Computed values

With DFT (r2SCAN), we obtain for the (103) surface of LaCo2Ge2 (I4/mmm) (ending in Co over Ge) a mean tensile surface stress (τ_11 + τ_22)/2 of 0.2 N/m.